DFT results

Within SevenNet-0 (machine-learned potential), SrCF (space group C2/m) is found to have a unit-cell volume of 220.8 Å³ and a number of formula units Z of 4. Within rev-vdW-DF2, YGaI (space group P-3m1) is found to have a unit-cell volume (Z = 2) of 171.1 Å³. C40 VSi2 (space group P6422) was studied in LAK, where its unit-cell volume (9 atoms) equals 113.8 Å³ and its volume per atom equals 12.64 Å³. Within DFT-r2SCAN, KTaSe2 (space group P63/mmc) is found to have a unit-cell volume of 181.0 Å³ and a number of atoms in the cell of 8. Tl2PbThSe4 (space group P2/m) was studied in r2SCAN+rVV10, where its unit-cell volume equals 247.4 Å³ and its number of atoms in the cell equals 8. Bi6Te3S5 (space group Cm) was studied in r2SCAN+D3(BJ), where its unit-cell volume equals 822.2 Å³, its number of formula units Z equals 2 and its volume per atom equals 29.36 Å³. RaCaBi (space group I4/mmm) was studied in r2SCAN+rVV10, where its unit-cell volume equals 491.6 Å³ and its number of formula units Z equals 4. Within DFT-PBEsol, zinc-blende AlP (space group F-43m) is found to have a unit-cell volume (Z = 4) of 164.2 Å³ and a volume per atom of 20.53 Å³. Within DFT-PBEsol, Cs3SbBr6 (space group Fm-3m) is found to have a unit-cell volume of 1806 Å³ and a number of atoms in the cell of 40. Within DFT-r2SCAN, Li2AgSn (space group Fm-3m) is found to have a unit-cell volume of 273.2 Å³ and a number of formula units Z of 4. Ba2MgS2I2 (space group I4/mmm) was studied in PET-OMat-S+D3(BJ) (machine-learned potential), where its unit-cell volume (Z = 2) equals 436.9 Å³. Within GFN1-xTB (tight binding), AlB5As6 (space group Amm2) is found to have a unit-cell volume (24 atoms) of 435.4 Å³. Within r2SCAN+D3(BJ), C15H10O2 (space group P-1) is found to have a unit-cell volume of 497.9 Å³ and a number of formula units Z of 2. Within DFT (LDA), hafnium tetrachloride (HfCl4) (space group P2/c) is found to have a unit-cell volume (10 atoms) of 233.5 Å³ and a volume per atom of 23.35 Å³. Within DFT-r2SCAN, Fe4ZnB4 (space group Immm) is found to have a unit-cell volume of 156.8 Å³ and a number of atoms in the cell of 18. Ga2Al2As3Sb (space group Cm) was studied in DFT-r2SCAN, where its unit-cell volume (16 atoms) equals 391.0 Å³. LiNbO3-type GaFeO3 (space group R3c) was studied in PET-OMat-S (machine-learned potential) (remark: not the ground state), where its unit-cell volume (hexagonal axes) equals 310.6 Å³, its number of formula units Z equals 6 and its volume per atom equals 10.35 Å³. MnP-type PdSi (space group Pnma) was studied in DFT-HSE06, where its unit-cell volume (8 atoms) equals 116.9 Å³. Within DFT (LDA), potassium auride (KAu) (space group Fm-3m) is found to have a unit-cell volume of 260.4 Å³ and a number of formula units Z of 4. AlInN2 (space group P4/mmm) was studied in PW91, where its unit-cell volume equals 43.92 Å³ and its number of atoms in the cell equals 4. Within PET-OMat-S (machine-learned potential), Fe4Pt4Pd2Mn5Ni (space group P2/m) (remark: not the ground state) is found to have a unit-cell volume (Z = 1) of 218.5 Å³. Within DFT-PBE, PdNiSi2 (space group Pmn21) is found to have a unit-cell volume (Z = 2) of 109.7 Å³ and a volume per atom of 13.71 Å³. CsYO2 (space group P63/mmc) was studied in DFT-r2SCAN, where its unit-cell volume (8 atoms) equals 147.7 Å³ and its volume per atom equals 18.46 Å³. I3ClF12 (space group Cm) was studied in rev-vdW-DF2, where its unit-cell volume (Z = 2) equals 535.8 Å³.